Calculated properties

NbZr3Se6Te2 [P3m1]; PBEsol+DMFT; Sommerfeld constant: 14.21 mJ/(mol K²)
Ag4Co3IrTe8 [#166]; PBEsol+DMFT; Sommerfeld constant: 16.51 mJ/(mol K²)
Ir2Co8CuNi [#5]; PBEsol+DMFT; Sommerfeld constant: 135.6 mJ/(mol K²)
HfIrPtNi [#47]; PBEsol+DMFT; Sommerfeld constant: 13.852 mJ/(mol K²)
Zr2CrAu [#123], in the Zr2MoAu lattice; PBEsol+DMFT; Sommerfeld constant: 13.992 mJ/(mol K²)
V2Ga [I4/mmm]; PBEsol+DMFT; Sommerfeld constant: 8.517 mJ/(mol K²)
ReCoGe [P-62m]; PBEsol+DMFT; Sommerfeld constant: 8.802 mJ/(mol K²)
PdS2Cl2 [#12]; PBEsol+DMFT; Sommerfeld constant: 1.515 mJ/(mol K²)
TaNbCo4Ga2 [#123]; PBEsol+DMFT; Sommerfeld constant: 48.048 mJ/(mol K²)
MnCo2 [#63], (010) surface, 6.3 Å slab; PBEsol+DMFT; Sommerfeld constant: 31.95 mJ/(mol K²)
V4CrS4 [#87]; PBEsol+DMFT; Sommerfeld constant: 15.615 mJ/(mol K²)
BaFeP [#129], (100) surface, 5.7 Å slab; PBEsol+DMFT; Sommerfeld constant: 71.01 mJ/(mol K²)
RhCo4 [#166], (10-11) surface, 4.4 Å slab; PBEsol+DMFT; Sommerfeld constant: 141.00 mJ/(mol K²)
Ti6Bi2O [#12]; PBEsol+DMFT; Sommerfeld constant: 24.228 mJ/(mol K²)
Zr2CoNi [#38]; PBEsol+DMFT; Sommerfeld constant: 8.968 mJ/(mol K²)
Hf3VN4 [P-6m2]; PBEsol+DMFT; Sommerfeld constant: 15.920 mJ/(mol K²)
cubic perovskite BaNbO3 [Pm-3m]; PBEsol+DMFT; Sommerfeld constant: 4.230 mJ/(mol K²)
Ni2AuZn [P4/mmm]; PBEsol+DMFT; Sommerfeld constant: 23.380 mJ/(mol K²)
MnCo2Sn4 [R-3m]; PBEsol+DMFT; Sommerfeld constant: 15.183 mJ/(mol K²)
HfRuC [P-62m]; PBEsol+DMFT; Sommerfeld constant: 3.621 mJ/(mol K²)
Ni2AgSb [#225]; PBEsol+DMFT; Sommerfeld constant: 6.664 mJ/(mol K²)
Ir2PtCu [#123]; PBEsol+DMFT; Sommerfeld constant: 8.896 mJ/(mol K²)
HfTi3S3Se5 [Pm]; PBEsol+DMFT; Sommerfeld constant: 2.08 mJ/(mol K²)
SrNi2In2 [#12], (110) surface, 11.4 Å slab; PBEsol+DMFT; Sommerfeld constant: 9.225 mJ/(mol K²)
MgYRh2Ga2 [#164]; PBEsol+DMFT; Sommerfeld constant: 4.644 mJ/(mol K²)
Ir2CoZn [#160], (11-20) surface, 6.7 Å slab; PBEsol+DMFT; Sommerfeld constant: 46.64 mJ/(mol K²)
CoPtSe4 [#10]; PBEsol+DMFT; Sommerfeld constant: 4.326 mJ/(mol K²)
CsTcBr6 [#166], in the CsTcCl6 lattice; PBEsol+DMFT; Sommerfeld constant: 43.256 mJ/(mol K²)
KFe2S2 [#139]; PBEsol+DMFT; Sommerfeld constant: 5.635 mJ/(mol K²)
Co2ZrSi2 [#139]; PBEsol+DMFT; Sommerfeld constant: 7.495 mJ/(mol K²)
Sc3Ir2Co [#65], (010) surface, 6.7 Å slab; PBEsol+DMFT; Sommerfeld constant: 25.794 mJ/(mol K²)
TaRu2 [#139]; PBEsol+DMFT; Sommerfeld constant: 7.620 mJ/(mol K²)